DFT results

When Cd7S4Te3 (space group R3m) is calculated with DFT-PBEsol, the lowest zone-center optical phonon frequency (negative if imaginary) is 17.71 cm⁻¹, the orientation-averaged phonon thermal conductivity at 300 K is 2.691 W/m-K, the in-plane (⊥ c) lattice thermal conductivity at 300 K is 2.971 W/m-K, the c-axis phonon thermal conductivity κ_ph at T = 300 K is 2.129 W/m-K and the average κ_L at 300 K (isotopically pure) is 2.735 W/m-K. When Sr3Ga2SnSi (space group Imm2) is calculated with DFT-r2SCAN, the lowest zone-center optical phonon frequency (negative if imaginary) is 58.74 cm⁻¹. When Li2RaGeSe4 (space group I-42m) (+1.6% biaxial strain in the (001) plane, other dimensions held) is calculated with DFT-PBEsol, the lowest zone-center optical phonon frequency (negative if imaginary) is 53.37 cm⁻¹. We ran DFT-r2SCAN on K2PbSb2 (space group Ibam) and found that its lowest zone-center optical phonon frequency (negative if imaginary) is 32.74 cm⁻¹. When HfSnS2Te2 (space group P-3m1) is calculated with r2SCAN+rVV10, the lowest zone-center optical phonon frequency (negative if imaginary) is 26.11 cm⁻¹. When BSe (boron monoselenide) (space group R-3m) (at 0.5 GPa) is calculated with rev-vdW-DF2, the lowest zone-center optical phonon frequency (negative if imaginary) is 127.1 cm⁻¹. When In2AlNAs2 (space group I-4m2) (+1% biaxial strain parallel to (001)) is calculated with DFT-PBEsol, the lowest zone-center optical phonon frequency (negative if imaginary) is 61.08 cm⁻¹. We ran DFT-PBEsol on Mg2CdZnS4 (space group Amm2) and found that its lowest zone-center optical phonon frequency (negative if imaginary) is 48.03 cm⁻¹, its average high-frequency dielectric constant is 5.079, its orientation-averaged phonon thermal conductivity at 300 K is 9.044 W/m-K, its average κ_L at 300 K (isotopically pure) is 9.326 W/m-K and its zero-frequency electronic refractive index (directional average) is 2.254. When ZrMoN (space group Pmn21) is calculated with PET-OMAD-S (machine-learned potential), the lowest zone-center optical phonon frequency (negative if imaginary) is 137.4 cm⁻¹. When alpha-diarsenic tritelluride (-2% biaxial strain parallel to (001)) is calculated with HSE06+D3, the lowest zone-center optical phonon frequency (negative if imaginary) is 37.59 cm⁻¹. We ran DFT-PBEsol on RbCdP (space group P63/mmc) and found that its lowest zone-center optical phonon frequency (negative if imaginary) is 44.51 cm⁻¹, its orientation-averaged phonon thermal conductivity at 300 K is 2.121 W/m-K, its in-plane (⊥ c) lattice thermal conductivity at 300 K is 2.556 W/m-K, its c-axis phonon thermal conductivity κ_ph at T = 300 K is 1.251 W/m-K and its average κ_L at 300 K (isotopically pure) is 2.147 W/m-K. When TaMoGe2Si2 (space group Amm2) is calculated with PET-MAD-S 1.6 (machine-learned potential), the lowest zone-center optical phonon frequency (negative if imaginary) is 141.5 cm⁻¹.